ScRh2NiB [No. 123], (110) plane strained biaxially by +3%, remaining dimensions unchanged | TM | theoretical band gap 0.00 eV
ordered Zr0.2Ti0.8N [No. 139] | PBEsol+DMFT | largest lasting moment of a d shell in the paramagnet 0.117 μB | largest instantaneous moment of a d shell 1.446 μB | mass enhancement of the quasiparticles 1.187
Sc3TiNi4 [P4/mmm] | r²SCAN | nearest neighbours (Ti–Ni) 2.56 Å | nearest neighbours (Sc–Ni) 2.70 Å
PdGeSeS2 [No. 12], T = 600 K | r2SCAN+rVV10 | lattice thermal conductivity (a) 0.83 W/(m K) | lattice thermal conductivity (b) 15 W/(m K) | lattice thermal conductivity (c) 0.76 W/(m K)